At the r2SCAN+rVV10 with HSE06 band edges level, As on the Ge site (As(Ge)) in As2 Ge1 K2 (Ibam, #72) (Δμ at the growth limit of lowest defect ΔH_f) shows a formation energy E_f of the defect with charge +1 for a Fermi level at the top of the valence band of 0.33 eV, a formation energy E_f of the defect with charge 0 for a Fermi level at the top of the valence band of 0.92 eV and a formation energy E_f of the defect with charge -1 for a Fermi level at the top of the valence band of 2.03 eV.
According to GGA-PBEsol, Fe2 In1 Nb1 (Fm-3m, #225) ((110) plane strained biaxially by -1%) has a lowest optical phonon frequency at Γ (imaginary shown as negative) of 192.2 cm-1.
According to MACE-MPA-0 (machine-learned potential), As4 Ba4 Hg1 Zn3 (P1, #1) has a formation energy of -0.71 eV atom⁻¹.
At the AM05 level, K2Al2Se3Te (C2) (remark: doubtful: it includes the strain energy of another functional's geometry) shows a formation energy of -0.96 eV atom⁻¹.
At the r2SCAN+U level, Cu1 Ir1 O6 Sr2 (I4/m, #87) shows an energy above the convex hull of 0.0 meV/atom, a ρ of 7.11 g/cm^3 and a formation enthalpy with spin-orbit coupling of -1.907 eV atom⁻¹.
At the rMGGAC level, Al1 In1 N2 (R-3m, #166) shows a computed bandgap energy of 2.79 eV. Experiment gives Al0.5In0.5N (alloy, wurtzite, P63mc) an optical gap of 2.56 eV (film, sputtered on sapphire, degenerate n-type 10^20-10^21 cm-3, Burstein-Moss shifted).
At the GGA-PBEsol level, Ga1 O8 Pb4 Ta1 (Cmmm, #65) (pressure: 2 GPa) shows an orientationally averaged effective hole mass (harmonic average) of 0.430 m_e.
At the r2SCAN meta-GGA level, LiBeN2H5F4 (Pna21) shows a ferroelectric switching barrier (upper bound) of 55.9 meV/atom, an upper limit on the depth of the polar energy well of 55.9 meV/atom, an upper bound on the theoretical polarization switching field of 197 MV/cm and an excess energy of the non-polar reference phase over the polar crystal of 55.9 meV/atom.
According to r2SCAN meta-GGA, S4 Si1 Th5(1 0 3) surface (Immm, #71) has a surface energy γ of 1.12 J m⁻².
At the GGA-PBEsol level, Ir1 Mo2 Ni1 Si2 (F-43m, #216) shows a mean atomic volume of 15.2 Å^3/atom.
According to r2SCAN meta-GGA, ilmenite-type MgGeO3 (R-3) has a heat capacity per unit mass at 300 K of 0.615 kJ/(kg K).
According to r2SCAN+rVV10, Fm-3m YN(100) on P42/mnm TiO2(100) has a work of interfacial separation of 0.748 J m⁻², a shortest interatomic distance across the interface of 2.36 Å and an interface dipole potential step ΔV of -1.96 eV.
At the r2SCAN+rVV10 level, Bi1 Ge1 S5 Sr2 (Cmc2_1, #36) shows a bulk modulus K of 48 GPa.
According to r2SCAN+rVV10, fangite (Tl3AsS4) has a stiffness coefficient c44 of 1.7 GPa, a stiffness coefficient c55 of 10.0 GPa and a stiffness coefficient c66 of 10.2 GPa.
At the r2SCAN with HSE06 band edges level, substitutional B on the Si site (B(Si)) in C40 chromium disilicide (P6_222, #180) (Δμ at the growth limit of lowest defect ΔH_f) (remark: further charges may be stable) shows a formation energy E_f of the defect with charge -1 for a Fermi level at the top of the valence band of 1.64 eV.
At the r2SCAN shifted to the HSE06 gap level, Ga2 O9 Y4 (Pbcn, #60) shows a photon energy hν at the 1 per micron onset of direct absorption of 5.28 eV, a computed absorption onset relative to the band gap of 0.07 eV, a photon energy hν at the 10 per micron onset of direct absorption of 6.27 eV, a linear absorption coefficient (direct transitions, 589 nm) of 0.00 per μm and an ideal solar conversion efficiency of a 0.5 micron thick PV cell without phonon-assisted absorption of 0.0 %.
At the r2SCAN meta-GGA level, Ag1 Pt6 V1 (P4/mmm, #123) shows an average Bader volume of V of 8.9 Å^3, an average Bader volume of Pt of 16.4 Å^3 and an average Bader volume of Ag of 13.6 Å^3.
According to r2SCAN meta-GGA, Al1 B1 Ca1 O4 (Ccc2, #37) has an aluminum 3p occupation number per atom of 0.7, a centre of gravity of the occupied Al 3p states with respect to the top of the valence band of -3.11 eV, a boron 2p occupation number per atom of 1.0, a centre of gravity of the occupied B 2p states with respect to the top of the valence band of -3.76 eV, an oxygen 2p occupation number per atom of 5.1 and a centre of gravity of the occupied O 2p states with respect to the top of the valence band of -2.03 eV.
At the r2SCAN+rVV10 level, monolayer TiS3 on Pt(111) shows a work of separation without relaxation of 1.42 J m⁻², a monolayer–substrate separation of 2.30 Å, a contact work function of 5.80 eV and a vacuum-level shift ΔE_vac upon sheet adsorption of -0.858 eV.
At the r2SCAN+U+rVV10 level, Br8 Cs3 W1 (Cmc2_1, #36) shows a T_MF of 168 K, a Weiss constant θ of 168 K and a width of the magnon spectrum of 170 meV.
According to rVV10, a nanosheet of S7 Se3 Sn3 Zr2 (Cm, #8) (1 monolayer) has a cleavage energy E_cl of 0.35 J m⁻².
At the GGA-PBEsol level, Ba1 Pt1 Si1 Sr1 (R3m, #160) (fixed BaSrPtGe cell) (remark: doubtful: two programs disagree under PBEsol) shows a Drude ħω_p (c-axis component) of 0.386 eV and a ρ_0 × λ (∥ c) of 391.4 10⁻¹⁶ Ω m².
At the r2SCAN meta-GGA level, Mg6PtIn (R-3m) shows a platinum 5d occupation number per atom of 9.4, an occupied Pt 5d band centre relative to E_F of -3.38 eV, an indium 5s occupation number per atom of 1.7, an occupied In 5s band centre relative to E_F of -6.01 eV, an indium 5p occupation number per atom of 3.9 and an occupied In 5p band centre relative to E_F of -2.76 eV.
According to r2SCAN+U, LiCo(SO4)F (P-1) has an average vibrational frequency of the lithium atoms of 364 cm-1, an average vibrational frequency of the cobalt atoms of 206 cm-1, an average vibrational frequency of the sulfur atoms of 688 cm-1, an average vibrational frequency of the oxygen atoms of 516 cm-1 and an average vibrational frequency of the fluorine atoms of 306 cm-1.